tetragonal holmium digermanate (Ho2Ge2O7) (P4_12_12), (101) face by r2SCAN meta-GGA -> surface energy 1.39 J/m2
cubic Mg3GeN (Pm-3m), (210) face by r2SCAN meta-GGA -> surface energy 1.00 J/m2
orthorhombic copper(I) perrhenate (CuReO4) (Cmcm), (001) face by r2SCAN+U+rVV10 -> surface energy 0.43 J/m2
hexagonal LiBeSb (P6_3mc), (10-10) face by r2SCAN+rVV10 -> surface energy 0.82 J/m2
tetragonal Ga2GeBi (I-42d), (110) face, 10.6 Å thick film by r2SCAN meta-GGA -> surface energy 0.52 J/m2
tetragonal WRu2Zn (P4/mmm), (110) face, 6.5 Å thick film by GGA-PBEsol -> surface energy 2.65 J/m2
rhombohedral C3A (Ca3Al2O6) (R3), (10-11) face by r2SCAN+rVV10 (remark: may be polar) -> surface energy 1.62 J/m2
trigonal FeTi3S6 (P-31c), (10-10) face, a half layer of Fe2S4 termination above Ti3S4 by r2SCAN meta-GGA -> surface energy 0.57 J/m2
PdPt3 (I4/mmm), (101) surface by r2SCAN meta-GGA -> surface energy 1.96 J/m2
monoclinic Co5Ni2 (C2/m), (001) face, 16.2 Å thick film by r2SCAN+rVV10 (remark: doubtful: it includes the strain energy of another functional's geometry) -> surface energy 3.01 J/m2
rhombohedral MoPd4 (R-3m), (10-11) face, 4.7 Å thick film by GGA-PBEsol -> surface energy 2.06 J/m2
orthorhombic Ce3Tl5 (Cmcm), (110) face, a half layer of Tl termination above Ce by r2SCAN meta-GGA -> surface energy 0.82 J/m2
monoclinic NaGe2Br5 (C2), (001) face by r2SCAN+rVV10 (remark: perhaps lowered by a distortion) -> surface energy 0.15 J/m2
trigonal Sc3AsS2 (P-3m1), (10-10) face, 12.9 Å thick film by HSE06 hybrid DFT (remark: doubtful: it includes the strain energy of another functional's geometry) -> surface energy 1.16 J/m2
hexagonal disodium diselenide (NaSe) (P6_3/mmc), (11-20) face, 9.3 Å thick film by PET-OMAD-S (machine-learned potential) -> surface energy 0.37 J/m2
hexagonal YAlCO (P6_3mc), (10-10) face by r2SCAN meta-GGA -> surface energy 1.33 J/m2
cubic Mg6VO8 (Fm-3m), (100) face by r2SCAN meta-GGA -> surface energy 1.04 J/m2
antiperovskite Fe3SnC (Pm-3m), (110) surface, ending in half a plane of Fe over FeSnC by r2SCAN meta-GGA -> surface energy 1.54 J/m2
CsSnF2Br (Cm), (010) surface, 3.6 Å film by HSE12s (remark: doubtful: it includes the strain energy of another functional's geometry) -> surface energy 0.10 J/m2
triclinic La4Se7S (P1), (1-21) face by r2SCAN meta-GGA (remark: may be polar) -> surface energy 0.61 J/m2
rhombohedral YBiO3 (R-3), (0001) face, 14.8 Å thick film by HSE06 hybrid DFT -> surface energy 1.16 J/m2
rhombohedral Zr2PS (R3m), (01-18) face by r2SCAN meta-GGA -> surface energy 1.00 J/m2
hexagonal LaMgCu (P-62m), (20-21) face by r2SCAN meta-GGA -> surface energy 0.95 J/m2
CsK2LuNb2O8 (P-3), (01-12) surface by r2SCAN meta-GGA -> surface energy 0.48 J/m2